{"compound": "orthorhombic Nb₅SiB₄", "space_group": "Pmmn, orthorhombic", "method": "PBE", "unit-cell volume (Z = 2) [Å³]": 246.4}
{"compound": "monoclinic CuReO₃F₂", "space_group": "P2₁/m, monoclinic", "method": "r2SCAN", "unit-cell volume (Z = 2) [Å³]": 181.6}